Simulation summary

Q: What does r2SCAN+rVV10 give for Sr2GaSnP [P21/m]?
A: The reflectance (450 nm) is 38 %, the reflectance (550 nm) is 38 %, the reflectance (633 nm) is 39 % and the reflectance (650 nm) is 39 %.

Task: estimate the r²SCAN result for Hf$_4$GaBi [I422].
Answer: reflectance (450 nm) 47 %, reflectance (550 nm) 45 %, reflectance (633 nm) 46 % and reflectance (650 nm) 47 %

Task: estimate the r²SCAN result for W3RhB3 [Cmcm].
Answer: reflectance (450 nm) 54 %, reflectance (550 nm) 60 %, reflectance (633 nm) 60 % and reflectance (650 nm) 60 %

Task: estimate the r²SCAN result for HfCuAs$_2$ [P4/nmm].
Answer: reflectance (450 nm) 48 %, reflectance (550 nm) 51 %, reflectance (633 nm) 55 % and reflectance (650 nm) 55 %

Task: estimate the r²SCAN result for Ba$_2$PdCu$_3$Sb$_4$ [P-4m2].
Answer: reflectance (450 nm) 43 %, reflectance (550 nm) 37 %, reflectance (633 nm) 35 % and reflectance (650 nm) 37 %

Task: estimate the r²SCAN result for Y2MgSn2 [Immm].
Answer: reflectance (450 nm) 45 %, reflectance (550 nm) 47 %, reflectance (633 nm) 48 % and reflectance (650 nm) 48 %

Q: What does r²SCAN give for MoIr$_2$Ge$_3$ [Pmc2$_1$]?
A: The reflectance (450 nm) is 42 %, the reflectance (550 nm) is 44 %, the reflectance (633 nm) is 46 % and the reflectance (650 nm) is 47 %.

Q: What does r²SCAN give for MgCu [R-3m]?
A: The reflectance (450 nm) is 64 %, the reflectance (550 nm) is 72 %, the reflectance (633 nm) is 77 % and the reflectance (650 nm) is 77 %.

Q: What does r²SCAN give for V$_4$PtGa [Cmc2$_1$]?
A: The reflectance (450 nm) is 57 %, the reflectance (550 nm) is 58 %, the reflectance (633 nm) is 60 % and the reflectance (650 nm) is 60 %.

Task: estimate the r²SCAN result for ScAsTe [P4/nmm].
Answer: reflectance (450 nm) 45 %, reflectance (550 nm) 48 %, reflectance (633 nm) 44 % and reflectance (650 nm) 41 %

Q: What does r²SCAN give for Mg$_2$Rh$_5$B$_2$Sb [P4/mbm]?
A: The reflectance (450 nm) is 48 %, the reflectance (550 nm) is 49 %, the reflectance (633 nm) is 50 % and the reflectance (650 nm) is 49 %.

Q: What does r²SCAN give for Sc3GaS2 [Immm]?
A: The reflectance (450 nm) is 42 %, the reflectance (550 nm) is 46 %, the reflectance (633 nm) is 47 % and the reflectance (650 nm) is 48 %.

Q: What does r²SCAN give for Hf$_2$ZrIr [P4/mmm]?
A: The reflectance (450 nm) is 52 %, the reflectance (550 nm) is 58 %, the reflectance (633 nm) is 60 % and the reflectance (650 nm) is 61 %.

Q: What does r²SCAN give for CoAuSe$_2$ [P6$_3$/mmc]?
A: The reflectance (450 nm) is 38 %, the reflectance (550 nm) is 41 %, the reflectance (633 nm) is 45 % and the reflectance (650 nm) is 45 %.

Q: What does r²SCAN give for AgIn6Sn2 [C2/m]?
A: The reflectance (450 nm) is 83 %, the reflectance (550 nm) is 83 %, the reflectance (633 nm) is 82 % and the reflectance (650 nm) is 82 %.

Q: What does r²SCAN give for Sr$_3$Au$_2$Al$_4$ [C2/m]?
A: The reflectance (450 nm) is 49 %, the reflectance (550 nm) is 56 %, the reflectance (633 nm) is 59 % and the reflectance (650 nm) is 59 %.

Q: What does r²SCAN give for VNi2P2 [P-3m1]?
A: The reflectance (450 nm) is 48 %, the reflectance (550 nm) is 50 %, the reflectance (633 nm) is 51 % and the reflectance (650 nm) is 52 %.

Q: What does r²SCAN give for RhPtAl$_2$ [P4/mmm]?
A: The reflectance (450 nm) is 39 %, the reflectance (550 nm) is 46 %, the reflectance (633 nm) is 56 % and the reflectance (650 nm) is 58 %.

Task: estimate the r²SCAN result for A15 V$_3$Si [Pm-3n].
Answer: reflectance (450 nm) 59 %, reflectance (550 nm) 59 %, reflectance (633 nm) 60 % and reflectance (650 nm) 60 %

Q: What does r²SCAN give for NiAgSn$_6$ [R-3]?
A: The reflectance (450 nm) is 77 %, the reflectance (550 nm) is 78 %, the reflectance (633 nm) is 79 % and the reflectance (650 nm) is 79 %.

Q: What does r²SCAN give for CaY$_2$Pt$_9$ [R-3m]?
A: The reflectance (450 nm) is 55 %, the reflectance (550 nm) is 60 %, the reflectance (633 nm) is 62 % and the reflectance (650 nm) is 62 %.

Task: estimate the r²SCAN result for Ti$_6$PtTe$_2$ [P-62m].
Answer: reflectance (450 nm) 51 %, reflectance (550 nm) 54 %, reflectance (633 nm) 59 % and reflectance (650 nm) 60 %

Q: What does r²SCAN give for Ba$_2$Ca$_3$Zn$_2$ [Cmmm]?
A: The reflectance (450 nm) is 46 %, the reflectance (550 nm) is 60 %, the reflectance (633 nm) is 65 % and the reflectance (650 nm) is 66 %.

Task: estimate the r²SCAN result for Pd$_4$Zn$_2$GaSn [P4/mmm].
Answer: reflectance (450 nm) 39 %, reflectance (550 nm) 39 %, reflectance (633 nm) 66 % and reflectance (650 nm) 71 %

Task: estimate the r2SCAN+rVV10 result for BaPtSb [P-6m2].
Answer: reflectance (450 nm) 39 %, reflectance (550 nm) 53 %, reflectance (633 nm) 53 % and reflectance (650 nm) 55 %

Task: estimate the r²SCAN result for SrNbNiAs2 [I-4m2].
Answer: reflectance (450 nm) 38 %, reflectance (550 nm) 45 %, reflectance (633 nm) 40 % and reflectance (650 nm) 39 %

Q: What does r²SCAN give for Mo$_2$Be$_3$B$_2$ [C2/m]?
A: The reflectance (450 nm) is 46 %, the reflectance (550 nm) is 51 %, the reflectance (633 nm) is 53 % and the reflectance (650 nm) is 53 %.

Q: What does r²SCAN give for Li$_2$BaZn$_2$Si$_2$ [R-3m]?
A: The reflectance (450 nm) is 39 %, the reflectance (550 nm) is 33 %, the reflectance (633 nm) is 33 % and the reflectance (650 nm) is 33 %.

Task: estimate the r²SCAN result for CaPd2Au5 [Pbam].
Answer: reflectance (450 nm) 48 %, reflectance (550 nm) 54 %, reflectance (633 nm) 59 % and reflectance (650 nm) 59 %

Task: estimate the r²SCAN result for V$_2$PdGa [P4/mmm].
Answer: reflectance (450 nm) 54 %, reflectance (550 nm) 53 %, reflectance (633 nm) 49 % and reflectance (650 nm) 50 %

Q: What does r²SCAN give for CaLaPt$_2$In$_4$ [Amm2]?
A: The reflectance (450 nm) is 56 %, the reflectance (550 nm) is 51 %, the reflectance (633 nm) is 52 % and the reflectance (650 nm) is 53 %.

Q: What does r²SCAN give for Mn$_2$Ge [P-62m]?
A: The reflectance (450 nm) is 49 %, the reflectance (550 nm) is 54 %, the reflectance (633 nm) is 59 % and the reflectance (650 nm) is 58 %.